First-principles data

SnPb2Si3C4Ge2 (P1) | DFT-PBEsol | volume of the unit cell (12 atoms) 205.2 Å³
NH4OsCl6 (P-1) | r2SCAN+rVV10 | volume of the unit cell 404.9 Å³ | number of formula units Z 2 | volume per atom 16.87 Å³
cubic CaTiO3 (Pm-3m) | DFT-HSE06 | volume of the unit cell (Z = 1) 56.65 Å³ | volume per atom 11.33 Å³
Pb2TiNbO6 (P4/mmm) | DFT-PBEsol | volume of the unit cell (Z = 1) 126.4 Å³ | volume per atom 12.64 Å³
La4Zr3O12 (R-3) | DFT-PBEsol | volume of the unit cell (hexagonal axes) 770.6 Å³ | number of atoms in the cell 57
NaAgHgGeSSe3 (P1) | PET-OMat-S (machine-learned potential) | volume of the unit cell (8 atoms) 220.8 Å³
NaLiAgSb (F-43m) | PBEsol+D3(BJ) | volume of the unit cell (16 atoms) 291.9 Å³ | volume per atom 18.24 Å³
LiSCN (Pnma) | DFT-r2SCAN | volume of the unit cell (16 atoms) 241.4 Å³